{"formula": "Ag5Sn", "sg": "R32", "case": "+2.4% biaxial strain in the (10-10) plane", "xc": "r2SCAN meta-GGA", "lowest zone-center optical phonon frequency (negative if imaginary) [cm^-1]": 50.11}
{"formula": "crystalline Hf3YN4 on amorphous HfSiO4, with 7 interfacial O atoms per nm²", "xc": "r2SCAN meta-GGA", "remark": "a learned potential made the glass; this method failed its lab check", "eWF [eV]": 4.581}
{"formula": "β-Lu2Si2O7 (110)/trigonal La2O3 (0001) interface", "xc": "r2SCAN+rVV10", "ideal work of separation [J/m^2]": 1.60, "shortest interatomic distance across the interface [Å]": 2.11, "interface dipole (ID) [eV]": 0.566}
{"formula": "HfAuAgZn", "sg": "F-43m", "xc": "PET-OMat-S (machine-learned potential)", "incompressibility [GPa]": 124}
{"formula": "RbMnPu2Se4", "sg": "Cmcm", "xc": "r2SCAN+rVV10", "magnitude of the Mn spin magnetic moment with spin-orbit coupling [μ_B]": 4.06, "magnitude of the Pu spin magnetic moment with spin-orbit coupling [μ_B]": 4.81, "total spin magnetization with SOC [μB per formula unit]": 5.71}
{"formula": "HfPtGa", "sg": "P-62m", "xc": "r2SCAN meta-GGA", "interband contribution to ε2 at 0.5 eV": 1.9, "interband contribution to ε2 at 0.75 eV": 5.0, "interband contribution to ε2 at 1 eV": 12, "interband contribution to ε2 at 1.25 eV": 26, "interband contribution to ε2 at 1.5 eV": 23, "interband contribution to ε2 at 2 eV": 21}
{"formula": "CaPd3In2", "sg": "P63/mmc", "xc": "r2SCAN meta-GGA", "magnitude of CQ(In) [MHz]": 176, "highest ν_NQR(In) [MHz]": 29.3}
{"formula": "Y4SnAsSe2", "sg": "P2/m", "xc": "r2SCAN+rVV10", "Y-4d N(EF) per eV per Y atom": 0.37, "Sn-5s N(EF) per eV per Sn atom": 0.002, "Sn-5p N(EF) per eV per Sn atom": 0.15, "As-4s N(EF) per eV per As atom": 0.002, "As-4p N(EF) per eV per As atom": 0.058, "Se-4p N(EF) per eV per Se atom": 0.053}